NpSbBr₆ [C2]; hybrid DFT (HSE06); computed energy gap: 3.18 eV
Sr₂Pd₄PtGe₃ [P4̄m2]; DFT (r2SCAN); free-carrier plasma frequency: 4.68 eV; RMS Fermi velocity: 5.40 ×10⁵ m/s; resistivity–mean free path product (ρλ): 12.5 ×10⁻¹⁶ Ω m²; min. plasma freq.: 3.27 eV; largest intraband plasma frequency: 5.24 eV; resistivity × MFP along the best axis: 10.3 ×10⁻¹⁶ Ω m²
Mg₂Ru₅AlB₂ [P4/mbm]; DFT (r2SCAN); N(EF): 0.71 per eV per atom
AlN(0001) with a NbZn₃ overlayer; r2SCAN with HSE06 band edges (remark: this method failed its lab check); n-type SBH: 2.32 eV; p-type SBH: 3.29 eV
alpha-BP₃N₆; DFT (r2SCAN); square root of the per-axis mean-square displacement (MSD) of B at 0 K: 0.048 Å; square root of the per-axis mean-square displacement (MSD) of P at 0 K: 0.036 Å; square root of the per-axis mean-square displacement (MSD) of N at 0 K: 0.049 Å
BaHf₂O₅ [C2/m]; DFT (r2SCAN); wavenumber of the most intense infrared band: 231 cm^-1; integrated intensity of the strongest infrared absorption band: 1000 km/mol; summed IR intensity ΣI_IR: 8069 km/mol; highest infrared-active longitudinal optical mode frequency: 818 cm^-1
ScIr2Ga4 [R-3m]; DFT (r2SCAN); imaginary dielectric function ε2 (interband only) at 0.5 eV: 25; imaginary dielectric function ε2 (interband only) at 0.75 eV: 22; imaginary dielectric function ε2 (interband only) at 1 eV: 16; imaginary dielectric function ε2 (interband only) at 1.25 eV: 17; imaginary dielectric function ε2 (interband only) at 1.5 eV: 15; imaginary dielectric function ε2 (interband only) at 2 eV: 12
Ba₃Sr₂CaTe₆ [C2/m], T = 300 K; r2SCAN+rVV10; cubic anharmonic force as a percentage of the harmonic force at classical thermal displacements: 20; percentage of the inverse lifetime of heat-carrying phonons due to four-phonon collisions: 11; percentage contribution of tunneling to thermal conductivity: 5
CsIrPoO₆ [Imma]; DFT (r2SCAN); electron occupation of the 2p subshell per oxygen atom: 4.8; occupied O 2p band center relative to the Fermi level: -3.35 eV
BiCuO3 [Pnma], at 300 K; DFT (r2SCAN); lattice thermal conductivity (kL): 4.8 W/m-K; isotopically pure κph: 4.8 W/m-K; lattice thermal conductivity at a grain size of 100 nm: 3.3 W/m-K; lattice thermal diffusivity (D_lat): 2.1 mm²/s; constant-volume heat capacity: 2.24 MJ/(m³ K); specific-heat-weighted anharmonic phonon linewidth in percent of frequency: 1.8
Al₂MoO₄(SeO₃)₂ [Pnma]; DFT (r2SCAN); E above hull: 0.0 meV atom⁻¹; energy of cohesion: 5.07 eV per atom; mass per unit volume: 4.12 g/cm3
FrGa(SO₄)₂ [P3̄]; r2SCAN shifted to the HSE06 gap; RI (long-wavelength limit): 1.61; high-frequency dielectric constant ε∞: 2.58; refractive index at 589 nm: 1.62; optical anisotropy Δn in the long-wavelength limit: 0.009; Δn at 589 nm: 0.010; reciprocal dispersive power: 77
Ba₅YSe₆ [C2/m]; r2SCAN+rVV10; stiffness matrix element C46: 14.3 GPa
GaAs [P4₂/mnm], negative charge carriers (e⁻); r2SCAN with spin–orbit coupling (remark: The undoped crystal's own electrons and holes change the coefficient by 10 μV/K or more up to 10¹⁸ per cm³ at 900 K, and the second set's often at heavier doping and lower temperature too. Those values hang on the gap, and on giving electrons and holes the same relaxation time. r2SCAN usually makes a gap too narrow. HSE06 gives these bands a gap of 1.24 eV); (PF/τ)_max (300 K, abs(S) ≥ 100 μV/K): 4.5 ×10¹⁰ W/(m K² s); (PF/τ)_max (600 K, abs(S) ≥ 100 μV/K): 16 ×10¹⁰ W/(m K² s)
Tl₂HgSiS₄ [I4̄2m]; r2SCAN+rVV10; E above hull: 23 meV atom⁻¹; energy of cohesion: 3.38 eV per atom; mass per unit volume: 6.56 g/cm3; formation energy E_f calculated with spin–orbit coupling (SOC): -0.519 eV per atom
CuGePSe [R3m], (01-12) surface, ending in CuGe over PSe; DFT (r2SCAN); work function φ: 5.20 eV